DFT results

TiMoSi in #109 by PET-OMat-S (machine-learned potential) -> lowest q = 0 optical phonon frequency ν_opt (minus sign if imaginary) -148.4 cm^-1
HfNbC2 in #123, superlattice period 1 + 1 by DFT (PBEsol) -> ΔEf -0.82 eV/atom
K2SiH2F4 in #44 by HSE06 hybrid DFT -> computed energy band gap 7.40 eV
AlRhCu6 in P-6m2 by DFT (PBE) -> density of states within about 0.2 eV of the Fermi energy 0.384 states/eV per atom
RhGeP in P21/c by r2SCAN meta-GGA -> V/N 15.7 A^3/atom
TiPdSi in #129 by DFT (PBEsol) -> ΔEf -0.42 eV/atom
cubic perovskite CsCaH3 by r²SCANh -> V/N 19.5 A^3/atom
Mg2ScNbO6 in #146 by DFT (PBE) -> density ρ 4.15 g/cm3, energy above the lowest-energy combination of other phases 18 meV atom⁻¹, crystal binding energy relative to isolated atoms 6.20 eV/atom
ZnV2TeO8 in #81 by HSE06 hybrid DFT -> computed energy band gap 4.69 eV
Er3Cu4Sn4 in Immm, (011) surface by RPBE -> Ead of H using RPBE 0.00 eV
CsMo3Te6 in #11 by r²SCAN+rVV10 -> ΔEf -0.44 eV/atom
GaAl2SbAs2 in #119 by DFT (PBEsol) -> ΔEf -0.25 eV/atom
Fe4CoRh3 in Im-3m by r2SCAN meta-GGA -> ΔEf -0.21 eV/atom
LiNi2O4 in Imma by r²SCAN+U -> V/N 9.2 A^3/atom
B1 SrSe, [110] axis strained uniaxially by -2.4% by GW (G0W0@PBE) -> computed minimum direct band gap 3.943 eV [experimental value: unstrained SrSe (NaCl type, Fm-3m): smallest direct gap = 4.47 eV (single crystal, 2 K, direct gap at X point)]
Ca2ScAsS2 in #139 by a calculation of effective masses (r²SCAN on HSE06's structure, without spin-orbit coupling) -> avg. mh* 0.16 m_0, electron effective mass for density of states calculations 0.32 m_0, electron effective mass in the lightest direction 0.09 m_0, largest principal value of the conduction-band effective mass tensor 6.73 m_0, interband spacing to the next-higher band at the electron band edge 1.39 eV, valence-band DOS effective mass 0.44 m_0